- Au$_5$SnAs$_2$ (gold tin arsenide) (Immm, No. 71): PET-MAD-S 1.6 (machine-learned potential) cell volume V (16 atoms) 319.3 Å³, volume per atom 19.95 Å³
- Mg$_2$HgZnS$_4$ (magnesium mercury zinc sulfide) (Cm, No. 8): PET-OMat-S (machine-learned potential) cell volume V 372.2 Å³, number of formula units Z 2